| Crystal | Space group | Method | Remark | Result |
|---|---|---|---|---|
| Pd4ZrHf3Ge4 | Pm, monoclinic | PBEsol | - | cell volume 198.2 Å³; number of formula units Z 1 |
| InGa4AlSb6 | R3 | PET-OMat-S+D3(BJ) (machine-learned potential) | - | unit cell volume (hexagonal axes, Z = 3) 1075 Å³; volume per atom 29.87 Å³ |
| VIn5Hg2Rb8Te16 | P-42m, tetragonal | r2SCAN+rVV10 | - | volume of the conventional unit cell 1138 Å³; number of atoms in the cell 32 |
| ScGaO3 | P63/mmc | PBEsol | - | unit-cell volume (Z = 2) 109.9 Å³ |
| Ga2PAs | Pmn2_1, orthorhombic | PBE | - | volume of the unit cell 177.8 Å³; number of formula units Z 2; volume per atom 22.22 Å³ |
| HfNi2Sb | P63/mmc | PET-OMat-S (machine-learned potential) | - | unit cell volume 127.0 Å³; number of formula units Z 2 |
| Hf2Cr2C3 | R3m, rhombohedral | r2SCAN | - | cell volume (hexagonal axes) 240.3 Å³; number of atoms in the cell 21; volume per atom 11.44 Å³ |
| AlFeMgO4 | P4_122, tetragonal | r2SCAN+U | - | unit cell volume 277.2 Å³; number of formula units Z 4 |
| HgSbAs | R3m, rhombohedral | r2SCAN+rVV10 | - | cell volume V (hexagonal axes, 9 atoms) 258.5 Å³ |
| LiVO3 (lithium metavanadate) | Cm, monoclinic | r2SCAN | - | conventional cell volume 152.0 Å³; number of formula units Z 2; volume per atom 15.20 Å³ |
| Gd4P3Sb | Cmmm, orthorhombic | HSE06 | - | volume of the unit cell (16 atoms) 405.2 Å³; volume per atom 25.33 Å³ |
| Cd2HgF6 | Immm | LDA | - | cell volume V (Z = 2) 230.7 Å³; volume per atom 12.82 Å³ |
| La2Rh3PdGe4 | P-4m2 | r2SCAN | - | conventional cell volume (Z = 1) 188.6 Å³ |
| ZnHg3Te4 | Amm2 | PBEsol | - | cell volume V 554.4 Å³; number of formula units Z 2 |
| SnPd2Y | Pnma, orthorhombic | r2SCAN | - | cell volume (Z = 4) 328.6 Å³ |
| ZrSi6C3Ge4 | Cm, monoclinic | SevenNet-0 (machine-learned potential) | doubtful: it relaxed to a cell whose proportions differ from the given one's by over 8% | unit-cell volume (28 atoms) 420.9 Å³; volume per atom 15.03 Å³ |
| Nb4Au3 | P6/mmm | HSE06 | - | volume of the unit cell (7 atoms) 124.1 Å³; volume per atom 17.73 Å³ |
| Co2USi2 | P4/nmm, tetragonal | PBEsol | - | cell volume V (10 atoms) 137.6 Å³; volume per atom 13.76 Å³ |
| FeAsO2Cl | P2_1/m, monoclinic | r2SCAN+U | - | unit cell volume (10 atoms) 151.6 Å³; volume per atom 15.16 Å³ |
| Cd3HgSe4 | R3m, rhombohedral | Stillinger-Weber (force field) | - | unit cell volume (hexagonal axes) 667.2 Å³; number of formula units Z 3; volume per atom 27.80 Å³ |
| AlPtY | Pnma, orthorhombic | PBEsol | - | unit cell volume (12 atoms) 230.3 Å³; volume per atom 19.19 Å³ |
| orthorhombic BeSiN2 | Pna21 | PBE0 | - | unit cell volume 132.5 Å³; number of atoms in the cell 16; volume per atom 8.280 Å³ |
| Ag2MnF5 | C2/c | r2SCAN+U | - | cell volume (32 atoms) 443.8 Å³ |
| NbTi5C2 | Pm, monoclinic | PBEsol | - | volume of the unit cell 114.5 Å³; number of formula units Z 1 |
| K2Lu3Zn6Ge4 | P-3m1 | PBEsol | - | volume of the unit cell 324.1 Å³; number of formula units Z 1 |
| Ta3NbRh4 | I4/mmm | r2SCAN | - | unit cell volume 249.8 Å³; number of atoms in the cell 16; volume per atom 15.61 Å³ |
| Nb2O5 (niobia) | Pmmn, orthorhombic | rVV10 | - | unit cell volume 201.8 Å³; number of atoms in the cell 14 |
| CdNa2S2 | P3m1, trigonal | PET-OMAD-S (machine-learned potential) | - | volume of the unit cell 109.6 Å³; number of formula units Z 1 |
| LaB6 (lanthanum hexaboride) | Pm-3m, cubic | PBEsol | - | unit-cell volume (7 atoms) 70.49 Å³ |
| Pd13MgCa2Si2 | P4mm, tetragonal | r2SCAN | - | cell volume 289.3 Å³; number of formula units Z 1; volume per atom 16.07 Å³ |
| ScNa2SbTe4 | P2/m, monoclinic | r2SCAN+rVV10 | - | volume of the conventional unit cell (Z = 1) 238.7 Å³; volume per atom 29.84 Å³ |
| Fe6LiGe6 | P6/mmm, hexagonal | r2SCAN | - | unit-cell volume (Z = 3) 530.4 Å³ |